Calculated properties

Pd4InSn (space group #12); DFT (r2SCAN); V_zz(In) -3.52 ×10²¹ V/m²; indium electric field gradient (EFG) asymmetry parameter 0.88; In quadrupolar coupling magnitude 65.7 MHz; highest In NQR frequency 10.2 MHz; V_zz(Sn) 3.34 ×10²¹ V/m²; tin electric field gradient (EFG) asymmetry parameter 0.95
Rh2Ni (space group #71); PET-OMAD-S (machine-learned potential); Hill-averaged shear modulus G_H 131.6 GPa; modulus of elasticity (Hill average) 337.4 GPa; Hill-averaged Poisson ratio 0.282; speed of sound (longitudinal, polycrystalline) 6.091 km s⁻¹; aggregate shear-wave velocity V_S 3.355 km s⁻¹; θ_D from elastic constants 479.3 K
CrPdAg2 (space group P4/mmm); DFT (r2SCAN); cell volume per atom 16.2 Å³/atom
AgIn3P2Te2 (space group P-4m2), electrons; HSE06 + spin-orbit coupling; thermoelectric power (TEP) at 600 K with doping of 1e+18 per cubic centimetre -267 μV/K; thermoelectric power (TEP) at 600 K with doping of 1e+19 per cubic centimetre -110 μV/K